* ordered Hf0.5Zr0.5O2 (space group P-1), hole-type charge carriers: PBEsol on HSE06 bands 300 K drift mobility 5.2 cm²/Vs, weighted mobility μw at room temperature 35 cm²/Vs, diffusivity D (T = 300 K) 0.13 cm²/s, momentum relaxation time at room temperature 7.3 fs, percentage of resistivity due to acoustic-phonon scattering, rounded to the nearest 5 percent 15, 300 K effective mass for conductivity calculations 2.5 m0